Formula	Space group	Case	Functional	Result
rock-salt RbBr	Fm-3m	-	r2SCAN+rVV10	rms displacement along one axis at 298 K (Rb) 0.173 Å; rms displacement along one axis at 298 K (Br) 0.176 Å
calcium hafnate	R-3c, No. 167	electrons	HSE06+SOC	Seebeck coefficient at 900 K (doping 1e+18 per cm³) -605 μV/K; Seebeck coefficient at 900 K (doping 1e+19 per cm³) -409 μV/K; Seebeck coefficient at 900 K (doping 1e+20 per cm³) -229 μV/K; Seebeck coefficient at 900 K (doping 1e+21 per cm³) -122 μV/K